First-principles data

Ba2YAuO6 (P4/mmm), P4/mmm order with 33% unlike pairs
functional: DFT-HSE06
computed E<sub>gap</sub>: 0.0 eV

PtRhIn4 (P4/mmm), 1 + 1 superlattice
functional: DFT-HSE06
computed E<sub>gap</sub>: 0.0 eV

Ag2 S3 Sn1 Te1 Zn1 (#8), ordered Cm structure with 67% unlike-atom pairs
functional: DFT-HSE06
computed E<sub>gap</sub>: 0.7 eV

yttrium silicide (Y<sub>5</sub>Si<sub>4</sub>) (#62)
functional: DFT-r2SCAN
computed E<sub>gap</sub>: 0.0 eV

Cs1 Mg2 O10 P3 (#60)
functional: DFT-r2SCAN
computed E<sub>gap</sub>: 5.8 eV

half-Heusler ZrRhBi
functional: DFT-r2SCAN
computed E<sub>gap</sub>: 1.1 eV

strontium cobalt oxide (SrCo<sub>4</sub>O<sub>8</sub>) (#12)
functional: DFT-HSE06
computed E<sub>gap</sub>: 2.5 eV

barium strontium iron oxide (Ba<sub>2</sub>SrFeO<sub>6</sub>) (#87)
functional: HSEsol
computed E<sub>gap</sub>: 0.0 eV

Cl4 I2 Te1 Tl2 (#87)
functional: ωB97X
computed E<sub>gap</sub>: 6.4 eV

CaHgO2 (R-3m), +1.5% uniaxial strain along [11-20]
functional: DFT-HSE06
computed E<sub>gap</sub>: 3.9 eV

Bi2 Br1 Er1 O4 (#123)
functional: GW (G0W0 from r2SCAN)
remark: 4f levels left out
computed E<sub>gap</sub>: 2.8 eV

Ge1 Pd1 S3 (#12)
functional: GW (G0W0 from r2SCAN)
computed E<sub>gap</sub>: 2.3 eV

calcium manganese ruthenium oxide (Ca<sub>2</sub>MnRuO<sub>6</sub>) (#11)
functional: DFT-HSE06
computed E<sub>gap</sub>: 0.8 eV

lithium antimonate (#161)
functional: DFT-r2SCAN
computed E<sub>gap</sub>: 2.8 eV

La2IrPd (Amm2)
functional: DFT-r2SCAN
computed E<sub>gap</sub>: 0.0 eV

Ac1 Rb2 S3 Te1 Y1 (#6)
functional: DFT-HSE06
computed E<sub>gap</sub>: 2.8 eV